{"formula": "Cr3Si4O12", "sg": "P1", "xc": "r2SCAN+U+rVV10", "unit-cell volume [Å³]": 222.9, "number of atoms in the cell": 19, "volume per atom [Å³]": 11.73}
{"formula": "yttrium gallium garnet (Y3Ga5O12)", "xc": "HSEsol", "unit cell volume (Z = 8) [Å³]": 1805}
{"formula": "monoclinic CeAcN2I", "sg": "P2_1/m, no. 11", "xc": "r2SCAN+rVV10", "unit cell volume [Å³]": 258.0, "number of atoms in the cell": 10}
{"formula": "hexagonal Y2Mg3N4", "sg": "P6_3/mmc, no. 194", "xc": "DFT-r2SCAN", "volume of the unit cell (18 atoms) [Å³]": 242.5}
{"formula": "Rb2SnSe2O8", "sg": "R-3m", "xc": "WC", "volume of the unit cell (hexagonal axes) [Å³]": 626.9, "number of atoms in the cell": 39}
{"formula": "tetragonal Mo4CoPtNi2", "sg": "P4/mmm, no. 123", "xc": "MACE-MPA-0 (machine-learned potential)", "unit-cell volume [Å³]": 109.2, "number of atoms in the cell": 8}
{"formula": "Ca2ScTaO6", "sg": "P21/m", "xc": "DFT-r2SCAN", "unit cell volume [Å³]": 244.4, "number of formula units Z": 2}
{"formula": "rhombohedral Cd4Zn3S5Te2", "sg": "R3m, no. 160", "xc": "PET-MAD-S 1.6 (machine-learned potential)", "cell volume (hexagonal axes, 42 atoms) [Å³]": 1060, "volume per atom [Å³]": 25.24}